Calculations on Pt4Cu (I4/m, #87) with HSE yield a volume of the conventional unit cell (10 atoms) of 145.8 Å³.

Calculations on RbSb (P212121, #19) with rev-vdW-DF2 yield a volume of the conventional unit cell (Z = 8) of 675.8 Å³.

With GGA-PBE, we obtain for La3Al (Pnma, #62) a volume of the conventional unit cell of 508.6 Å³ and a number of atoms in the cell of 16.

With r²SCAN, we obtain for Ca2ZnO3 (P-3m1, #164) a volume of the conventional unit cell of 73.44 Å³ and a number of formula units Z of 1.

With rVV10, we obtain for AsP7S12 (P1) a volume of the conventional unit cell of 462.8 Å³ and a number of formula units Z of 1.

Calculations on CsMnAs (P4/nmm, #129) with r²SCAN yield a volume of the conventional unit cell of 176.6 Å³ and a number of formula units Z of 2.

Calculations on GeSc2Se2Te2 (Imm2) with LDA yield a volume of the conventional unit cell of 343.6 Å³ and a number of formula units Z of 2.

Calculations on Zn4S2SeTe (Pm, #6) with PET-MAD-S 1.6 (machine-learned potential) yield a volume of the conventional unit cell of 179.9 Å³ and a number of formula units Z of 1.